DFT results

At the DFT-HSE06 level, a pair made of a B-on-C substitution and interstitial C in 4H-CSi (remark: B_C–C_i(+2) has rearranged away from the named sites) shows a net spin moment (charge +2) of 1 μB.
At the DFT-HSE06 level, a pair made of a Mg-on-Hf substitution and a missing O atom in monoclinic HfO2 (remark: the host may rearrange around Mg_Hf–v_O(+2)) shows a net spin moment (charge +2) of 0 μB.